## Ca2PtGa12 (space group P4/mmm)
r2SCAN results
states at the Fermi level per eV per atom of its element (Ca 3d): 0.25
states at the Fermi level per eV per atom of its element (Pt 5d): 0.088
states at the Fermi level per eV per atom of its element (Ga 4s): 0.039
states at the Fermi level per eV per atom of its element (Ga 4p): 0.22

## monoclinic CaAuSi (calcium gold silicide) (space group C2/m, monoclinic)
r2SCAN results
states at the Fermi level per eV per atom of its element (Ca 3d): 0.30
states at the Fermi level per eV per atom of its element (Au 5d): 0.081
states at the Fermi level per eV per atom of its element (Si 3p): 0.43

## Mg2Ni3Ge2 (space group R3m)
r2SCAN results
states at the Fermi level per eV per atom of its element (Ni 3d): 0.67
states at the Fermi level per eV per atom of its element (Ge 4s): 0.070
states at the Fermi level per eV per atom of its element (Ge 4p): 0.48

## monoclinic SnLa4AsS2 (space group P2/m, monoclinic)
r2SCAN+rVV10 results
states at the Fermi level per eV per atom of its element (La 5d): 0.46
states at the Fermi level per eV per atom of its element (La 4f): 0.083
states at the Fermi level per eV per atom of its element (Sn 5s): 0.001
states at the Fermi level per eV per atom of its element (Sn 5p): 0.28
states at the Fermi level per eV per atom of its element (As 4s): 0.001
states at the Fermi level per eV per atom of its element (As 4p): 0.068

## orthorhombic BaCoP (barium cobalt phosphide) (space group Cmce, orthorhombic)
r2SCAN results
states at the Fermi level per eV per atom of its element (Ba 5d): 0.28
states at the Fermi level per eV per atom of its element (Co 3d): 0.45
states at the Fermi level per eV per atom of its element (P 3p): 0.18

## rhombohedral Zr-Cr-Co compound Zr2CrCo3 (space group R-3m, rhombohedral)
r2SCAN results
states at the Fermi level per eV per atom of its element (Zr 4d): 0.63
states at the Fermi level per eV per atom of its element (Cr 3d): 0.87
states at the Fermi level per eV per atom of its element (Co 3d): 0.56

## tetragonal Sr-In-Sn compound SrIn6Sn2 (space group P4/mmm, tetragonal)
r2SCAN results
states at the Fermi level per eV per atom of its element (Sr 4d): 0.28
states at the Fermi level per eV per atom of its element (In 5s): 0.13
states at the Fermi level per eV per atom of its element (In 5p): 0.26
states at the Fermi level per eV per atom of its element (Sn 5s): 0.057
states at the Fermi level per eV per atom of its element (Sn 5p): 0.44

## YZnGe2 (space group I4/mmm)
r2SCAN results
states at the Fermi level per eV per atom of its element (Y 4d): 0.27
states at the Fermi level per eV per atom of its element (Zn 3d): 0.011
states at the Fermi level per eV per atom of its element (Ge 4s): 0.025
states at the Fermi level per eV per atom of its element (Ge 4p): 0.38

## tetragonal Cr2MnFeN (chromium manganese iron nitride) (space group P4/mmm, tetragonal)
r2SCAN results
states at the Fermi level per eV per atom of its element (Cr 3d): 0.67
states at the Fermi level per eV per atom of its element (Mn 3d): 0.18
states at the Fermi level per eV per atom of its element (Fe 3d): 0.59
states at the Fermi level per eV per atom of its element (N 2p): 0.075

## monoclinic Ca-Cu-Ga compound Ca2CuGa3 (space group Cm, monoclinic)
r2SCAN results
states at the Fermi level per eV per atom of its element (Ca 3d): 0.45
states at the Fermi level per eV per atom of its element (Cu 3d): 0.12
states at the Fermi level per eV per atom of its element (Ga 4s): 0.035
states at the Fermi level per eV per atom of its element (Ga 4p): 0.51

## monoclinic Y3Ni3Ge (yttrium nickel germanide) (space group C2/m, monoclinic)
r2SCAN results
states at the Fermi level per eV per atom of its element (Y 4d): 0.72
states at the Fermi level per eV per atom of its element (Ni 3d): 0.43
states at the Fermi level per eV per atom of its element (Ge 4s): 0.026
states at the Fermi level per eV per atom of its element (Ge 4p): 0.51

## orthorhombic Nb-Fe-Rh-Pt compound NbFeRhPt (space group Pmmm, orthorhombic)
r2SCAN results
states at the Fermi level per eV per atom of its element (Nb 4d): 0.42
states at the Fermi level per eV per atom of its element (Fe 3d): 0.46
states at the Fermi level per eV per atom of its element (Rh 4d): 0.21
states at the Fermi level per eV per atom of its element (Pt 5d): 0.12

## tetragonal Sc-Pt compound ScPt8 (space group I4/mmm, tetragonal)
r2SCAN results
states at the Fermi level per eV per atom of its element (Sc 3d): 0.14
states at the Fermi level per eV per atom of its element (Pt 5d): 1.07

## orthorhombic Ag2GeSbSe4 (space group Pmn2_1, orthorhombic)
r2SCAN+rVV10 results
states at the Fermi level per eV per atom of its element (Ag 4d): 0.29
states at the Fermi level per eV per atom of its element (Ge 4s): 0.070
states at the Fermi level per eV per atom of its element (Ge 4p): 0.16
states at the Fermi level per eV per atom of its element (Sb 5s): 0.040
states at the Fermi level per eV per atom of its element (Sb 5p): 0.32
states at the Fermi level per eV per atom of its element (Se 4p): 0.50

## orthorhombic Eu-Fe-Al compound EuFe2Al8 (space group Pbam, orthorhombic)
r2SCAN results
states at the Fermi level per eV per atom of its element (Eu 5d): 0.21
states at the Fermi level per eV per atom of its element (Eu 4f): 0.60
states at the Fermi level per eV per atom of its element (Fe 3d): 0.73
states at the Fermi level per eV per atom of its element (Al 3p): 0.20

## K3Ag2PuBr9 (space group C2/m)
r2SCAN+U results
states at the Fermi level per eV per atom of its element (Ag 4d): 0.41
states at the Fermi level per eV per atom of its element (Pu 6d): 0.027
states at the Fermi level per eV per atom of its element (Pu 5f): 2.82
states at the Fermi level per eV per atom of its element (Br 4p): 0.23

## ScRu2Al (space group Imm2)
r2SCAN results
states at the Fermi level per eV per atom of its element (Sc 3d): 0.33
states at the Fermi level per eV per atom of its element (Ru 4d): 0.75
states at the Fermi level per eV per atom of its element (Al 3p): 0.12

## hexagonal Lu-Cu-Sn compound LuCuSn (space group P6_3mc, hexagonal)
r2SCAN results
states at the Fermi level per eV per atom of its element (Lu 5d): 0.21
states at the Fermi level per eV per atom of its element (Lu 4f): 0.00
states at the Fermi level per eV per atom of its element (Cu 3d): 0.038
states at the Fermi level per eV per atom of its element (Sn 5s): 0.004
states at the Fermi level per eV per atom of its element (Sn 5p): 0.076

## La3Ag4Sn2 (space group C2/m)
r2SCAN results
states at the Fermi level per eV per atom of its element (La 5d): 0.42
states at the Fermi level per eV per atom of its element (La 4f): 0.058
states at the Fermi level per eV per atom of its element (Ag 4d): 0.023
states at the Fermi level per eV per atom of its element (Sn 5s): 0.008
states at the Fermi level per eV per atom of its element (Sn 5p): 0.24

## cubic Hf-Rh-Pd-Al compound HfRhPdAl (space group F-43m, cubic)
r2SCAN results
states at the Fermi level per eV per atom of its element (Hf 5d): 0.55
states at the Fermi level per eV per atom of its element (Rh 4d): 0.65
states at the Fermi level per eV per atom of its element (Pd 4d): 0.33
states at the Fermi level per eV per atom of its element (Al 3p): 0.46

## Nb2Mn5AlB2 (space group P4/mbm)
r2SCAN results
states at the Fermi level per eV per atom of its element (Nb 4d): 0.27
states at the Fermi level per eV per atom of its element (Mn 3d): 0.46
states at the Fermi level per eV per atom of its element (Al 3p): 0.098
states at the Fermi level per eV per atom of its element (B 2p): 0.080

## Fe7Pt (space group Im-3m)
r2SCAN results
states at the Fermi level per eV per atom of its element (Fe 3d): 0.28
states at the Fermi level per eV per atom of its element (Pt 5d): 0.10

## orthorhombic ZrI2Br (space group Ama2, orthorhombic)
r2SCAN+rVV10 results
states at the Fermi level per eV per atom of its element (Zr 4d): 0.41
states at the Fermi level per eV per atom of its element (I 5p): 0.039
states at the Fermi level per eV per atom of its element (Br 4p): 0.028

## ZrNiPt2 (space group P4/mmm)
r2SCAN results
states at the Fermi level per eV per atom of its element (Zr 4d): 0.17
states at the Fermi level per eV per atom of its element (Ni 3d): 0.23
states at the Fermi level per eV per atom of its element (Pt 5d): 0.041